First-principles data

r²SCAN with spin–orbit coupling gives Fe2TlS3 (P21/m) a magnetic anisotropy constant of 0.11 MJ/m³ and a magnetic anisotropy energy of 0.048 meV per magnetic atom.
r²SCAN with spin–orbit coupling predicts that ZnRuFeTa (F-43m) has a magnetic anisotropy constant of 4.32 MJ/m³ and a magnetic anisotropy energy of 1.5 meV per magnetic atom.
r²SCAN with spin–orbit coupling predicts that Mn2AgK3Cl8 (P-3m1) has a magnetic anisotropy constant of -0.060 MJ/m³ and a magnetic anisotropy energy of -0.074 meV per magnetic atom.
r²SCAN with spin–orbit coupling predicts that SnMn2Ti2 (Cmmm) has a magnetic anisotropy constant of 0.85 MJ/m³, a magnetic anisotropy energy of 0.23 meV per magnetic atom, a magnetic anisotropy field of 3.9 T, a magnetic hardness parameter of 1.88, a bound on the energy product of 60 kJ/m³ and a spin magnetisation of 0.55 T.
r²SCAN with spin–orbit coupling predicts that Pd9V2Mg (P4/mmm) has a magnetic anisotropy constant of -0.098 MJ/m³ and a magnetic anisotropy energy of -0.054 meV per magnetic atom.
r²SCAN with spin–orbit coupling gives Ni3FeB2 (Fmm2) a magnetic anisotropy constant of 0.40 MJ/m³, a magnetic anisotropy energy of 0.13 meV per magnetic atom, a magnetic anisotropy field of 1.5 T, a magnetic hardness parameter of 1.05, a bound on the energy product of 92 kJ/m³ and a spin magnetisation of 0.68 T.
r²SCAN with spin–orbit coupling gives Ni3Mn2P (R-3m) a magnetic anisotropy constant of -0.73 MJ/m³ and a magnetic anisotropy energy of -0.16 meV per magnetic atom.
r²SCAN with spin–orbit coupling predicts that SnZn2Ni9 (P4/mmm) has a magnetic anisotropy constant of 0.20 MJ/m³, a magnetic anisotropy energy of 0.022 meV per magnetic atom, a magnetic anisotropy field of 1.8 T, a magnetic hardness parameter of 1.77, a bound on the energy product of 16 kJ/m³ and a spin magnetisation of 0.28 T.
r²SCAN with spin–orbit coupling predicts that Ta3FeN (Cmcm) has a magnetic anisotropy constant of 1.19 MJ/m³ and a magnetic anisotropy energy of 0.51 meV per magnetic atom.
r²SCAN with spin–orbit coupling predicts that PdRh9Cr2 (P4/mmm) has a magnetic anisotropy constant of 0.32 MJ/m³, a magnetic anisotropy energy of 0.16 meV per magnetic atom and a spin magnetisation of 0.16 T.
r²SCAN with spin–orbit coupling gives Ir4FeY2P3 (P-4m2) a magnetic anisotropy constant of 0.62 MJ/m³ and a magnetic anisotropy energy of 0.62 meV per magnetic atom.
r²SCAN with spin–orbit coupling gives GaCrRh2 (P4/mmm) a magnetic anisotropy constant of -0.91 MJ/m³ and a magnetic anisotropy energy of -0.31 meV per magnetic atom.
r²SCAN with spin–orbit coupling gives Ir2NiCo2 (P-1) a magnetic anisotropy constant of 6.30 MJ/m³, a magnetic anisotropy energy of 0.81 meV per magnetic atom, a magnetic anisotropy field of 15 T, a magnetic hardness parameter of 2.72, a bound on the energy product of 213 kJ/m³ and a spin magnetisation of 1.03 T.
r²SCAN with spin–orbit coupling gives PdFeTa2 (P4/mmm) a magnetic anisotropy constant of 2.12 MJ/m³, a magnetic anisotropy energy of 0.81 meV per magnetic atom, a magnetic anisotropy field of 23 T, a magnetic hardness parameter of 6.90, a bound on the energy product of 11 kJ/m³ and a spin magnetisation of 0.24 T.
r²SCAN with spin–orbit coupling predicts that RuMn2Se4 (C2/m) has a magnetic anisotropy constant of 1.12 MJ/m³, a magnetic anisotropy energy of 0.47 meV per magnetic atom, a magnetic anisotropy field of 4.1 T, a magnetic hardness parameter of 1.72, a bound on the energy product of 95 kJ/m³ and a spin magnetisation of 0.69 T.
r²SCAN with spin–orbit coupling gives VNb2Ra3O9 (P-3m1) a magnetic anisotropy constant of 0.023 MJ/m³ and a magnetic anisotropy energy of 0.030 meV per magnetic atom.